DFT results

SrPd2SnP [I4mm] by PBEsol+DMFT -> Sommerfeld constant 4.015 mJ/(mol K²)
Be3Mn4Si3O12S [P-43n] by r2SCAN+U -> constant-volume heat capacity (Cv, 50 K) 48 J/(mol K), constant-volume heat capacity (Cv, 100 K) 140 J/(mol K), constant-volume heat capacity (Cv, 200 K) 281 J/(mol K), constant-volume heat capacity (Cv, 298 K) 373 J/(mol K), constant-volume heat capacity (Cv, 600 K) 501 J/(mol K), constant-volume heat capacity (Cv, 1000 K) 545 J/(mol K)
BiRhSe [P213] by r²SCAN -> constant-volume heat capacity (Cv, 50 K) 23.4 J/(mol K), constant-volume heat capacity (Cv, 100 K) 50.7 J/(mol K), constant-volume heat capacity (Cv, 200 K) 67.2 J/(mol K), constant-volume heat capacity (Cv, 298 K) 71.4 J/(mol K), constant-volume heat capacity (Cv, 600 K) 73.8 J/(mol K), constant-volume heat capacity (Cv, 1000 K) 74.4 J/(mol K)
rhombohedral silver cobalt fluoride (AgCoF₃) [R3̄c] by r2SCAN+U -> constant-volume heat capacity (Cv, 50 K) 35.0 J/(mol K), constant-volume heat capacity (Cv, 100 K) 67.5 J/(mol K), constant-volume heat capacity (Cv, 200 K) 100.0 J/(mol K), constant-volume heat capacity (Cv, 298 K) 112.0 J/(mol K), constant-volume heat capacity (Cv, 600 K) 121.0 J/(mol K), constant-volume heat capacity (Cv, 1000 K) 123.5 J/(mol K)